{"compound": "ScTeI", "space_group": "R3m, rhombohedral", "method": "r2SCAN+rVV10", "unit cell volume (hexagonal axes) [Å³]": 303.9, "number of atoms in the cell": 9, "volume per atom [Å³]": 33.77}
{"compound": "gadolinium nickel phosphide (GdNi2P2)", "space_group": "I4/mmm, tetragonal", "method": "GGA-PBEsol", "volume of the unit cell (10 atoms) [Å³]": 138.1, "volume per atom [Å³]": 13.81}
{"compound": "rubidium plutonium oxide (Rb6PuO6)", "space_group": "R-3, rhombohedral", "method": "r²SCAN", "conventional cell volume (hexagonal axes) [Å³]": 839.7, "number of atoms in the cell": 39, "volume per atom [Å³]": 21.53}
{"compound": "PrBi2O4Cl", "space_group": "P4/mmm", "method": "vdW-DF-cx", "unit-cell volume (8 atoms) [Å³]": 138.6}
{"compound": "PrNi5 intermetallic", "space_group": "P6/mmm, hexagonal", "method": "RPBE", "volume of the conventional unit cell (6 atoms) [Å³]": 88.26, "volume per atom [Å³]": 14.71}
{"compound": "niobium(II) oxide (NbO)", "space_group": "Pm-3m, cubic", "method": "GGA-PBE", "unit cell volume (Z = 3) [Å³]": 75.91, "volume per atom [Å³]": 12.65}
{"compound": "BaSrGa2 intermetallic", "space_group": "P21/m, monoclinic", "method": "PET-MAD-S 1.6 (machine-learned potential)", "conventional cell volume [Å³]": 296.7, "number of formula units Z": 2, "volume per atom [Å³]": 37.09}
{"compound": "Hf2RhAu intermetallic", "space_group": "P4/mmm, tetragonal", "method": "PET-OMAD-S (machine-learned potential)", "remark": "doubtful: it relaxed to a cell whose proportions differ from the given one's by over 8%", "cell volume [Å³]": 71.04, "number of formula units Z": 1}